DFT results

compound & symmetry & case & functional & remark & result \\
\hline
C$_{18}$H$_{12}$O$_{6}$Si & P$\bar{1}$, #2 & - & r²SCAN+rVV10 & - & valence-band separation E$_{v1}$ − E$_{v2}$ 0.01 eV \\
Bi$_{1.25}$Cr$_{0.75}$Te$_{3}$ & R$\bar{3}$m, #166 & random solid solution & HSE & - & calculated band gap 0.47 eV \\
Ni2Pt2Cu3 & C2/m & - & r²SCAN & - & first-neighbor distance r(Ni–Ni) 2.55 Å; first-neighbor distance r(Cu–Cu) 2.58 Å; nearest-neighbour Pt–Cu distance 2.58 Å \\
Cd$_{2}$MgS$_{2}$Se & Cm, #8 & - & GGA-PBEsol & - & atomic volume 25.1 Å3/atom \\
In$_{5}$La$_{2}$Mg & I4/mmm, #139 & - & r²SCAN & - & unscreened Drude ħω_p 4.68 eV; lowest bare plasma energy over all polarisations 4.56 eV; lowest plasmon energy ħω_pl 11.77 eV; plasmonic FOM (−Re ε/Im ε) at 633 nm 0.83; percentage of solar radiation absorbed by an opaque slab 31 %; visible light transmittance of a 10 nm film 23 % \\
FeHfO$_{6}$Sr$_{2}$ & P4/mmm, #123 & - & r²SCAN+U & - & ħω_p 2.13 eV; rms electron group velocity at E$_{F}$ 5.80 ×10⁵ m/s; electrical resistivity times electron MFP 63.6 ×10⁻¹⁶ Ω m²; minimum plasma frequency 1.65 eV; largest principal plasma frequency 2.34 eV; resistivity scaling figure of merit ρλ for the best axis 53.6 ×10⁻¹⁶ Ω m² \\
O$_{3}$Pt$_{4}$S & I$\bar{4}$2m, #121 & - & AM05 & doubtful: it includes the strain energy of another functional's geometry & ΔH$_{mix}$ relative to PtS (P42/mmc) and PtO (P42/mmc) 8.135 meV/atom \\
AcAg$_{4}$Cd$_{2}$ & I4/mmm, #139 & - & r²SCAN & - & hyperbolic window width 0.00 eV; average interband ε₂ between 800 and 2500 nm 38 \\
AcNOYb & Pca2$_{1}$, #29 & - & r²SCAN & - & cohesive energy (E$_{coh}$) 5.51 eV atom⁻¹; calculated density 8.77 g/cm^3; formation energy with SOC -2.217 eV atom⁻¹ \\
AgGa$_{2}$S$_{5}$Sb & P3m1, #156 & two-dimensional (2D) nanosheet, 2 layers thick & rev-vdW-DF2 & doubtful & workfunction 4.21 eV \\
CuRbSSe$_{2}$Ti & Cmcm, #63 & - & r²SCAN & - & heat of formation -1.19 eV atom⁻¹ \\
CoFe$_{3}$La$_{2}$ & R$\bar{3}$m, #166 & - & r²SCAN & - & ħω_p 3.48 eV; rms electron group velocity at E$_{F}$ 3.05 ×10⁵ m/s; electrical resistivity times electron MFP 13.4 ×10⁻¹⁶ Ω m²; minimum plasma frequency 3.42 eV; largest principal plasma frequency 3.61 eV; resistivity scaling figure of merit ρλ for the best axis 12.3 ×10⁻¹⁶ Ω m² \\
As$_{4}$Cd$_{2}$SiSn & I$\bar{4}$, #82 & O substituting for As, under the most favorable growth conditions for the defect & r²SCAN+rVV10 with HSE06 band edges & further charges may be stable & midgap formation energy 2.45 eV \\
Co$_{6}$ScZn$_{6}$ & Immm, #71 & - & r²SCAN & metallic, and in good metals electrons carry most of the heat & B/G 2.35; speed of longitudinal sound waves 5.22 km/s; transverse sound velocity 2.72 km/s; mean sound velocity v$_{m}$ 3.04 km/s; Debye characteristic temperature 384 K; amorphous limit of the lattice thermal conductivity 1.1 W/mK \\
Mg$_{2}$O$_{8}$W$_{3}$ & P6$_{3}$mc, #186 & (10$\bar{1}$0) facet & r²SCAN & - & surface formation energy 2.34 J m⁻² \\
CoNi$_{2}$ & - & (0001) surface slab, film thickness ~12 Å, {111}-oriented with respect to the parent cubic axes, Fe in place of the outermost Ni & BLYP & - & workfunction 4.59 eV \\